Calculated properties

| Formula | Symmetry | Functional | Remark | Result |
|---|---|---|---|---|
| Ta4TeSe7 | No. 156 | PBE+D3(BJ) | - | unit cell volume 259.4 Å³; number of formula units Z 1; volume per atom 21.62 Å³ |
| RuCo2 | Amm2 | MS2 | doubtful: the cell isn't fully relaxed | unit cell volume 143.4 Å³; number of formula units Z 4; volume per atom 11.95 Å³ |
| indium suboxide | No. 224 | SevenNet-l3i5 (machine-learned potential) | - | unit cell volume (6 atoms) 122.5 Å³; volume per atom 20.42 Å³ |
| CaYFeO4 | Cmc21 | r2SCAN+U | - | unit cell volume (Z = 4) 346.4 Å³ |
| Co4WTi | No. 166 | r2SCAN | - | unit cell volume (hexagonal axes, Z = 6) 445.3 Å³ |
| Ni2Sc2Si | No. 71 | SevenNet-l3i5 (machine-learned potential) | - | unit cell volume (10 atoms) 155.1 Å³; volume per atom 15.51 Å³ |
| Cu4NiPt2 | No. 12 | EAM (force field) | - | unit cell volume (Z = 2) 171.5 Å³ |
| BaScSi | P4/nmm | LDA | - | unit cell volume (6 atoms) 162.9 Å³; volume per atom 27.15 Å³ |
| Zn3SrK2F12 | No. 166 | r2SCAN | - | unit cell volume (hexagonal axes) 782.5 Å³; number of formula units Z 3 |
| CuCoSi2 | No. 31 | PBE | - | unit cell volume 101.1 Å³; number of formula units Z 2; volume per atom 12.64 Å³ |
| ZnCd3SSe3 | No. 6 | PBE | - | unit cell volume (8 atoms) 217.9 Å³ |
| zinc-blende gallium arsenide | No. 216 | PBE+D3(BJ) | - | unit cell volume 185.4 Å³; number of atoms in the cell 8 |
| Hg8S6TeSe | No. 6 | PET-OMat-S (machine-learned potential) | - | unit cell volume 457.6 Å³; number of formula units Z 1 |
| half-Heusler IrHfSb | No. 216 | MACE-MPA-0 (machine-learned potential) | - | unit cell volume (Z = 4) 253.0 Å³ |
| tin telluride | No. 63 | r2SCAN+rVV10 | - | unit cell volume (8 atoms) 253.4 Å³ |
| SrMg2Ga | P4/nmm | r2SCAN | - | unit cell volume (8 atoms) 218.0 Å³ |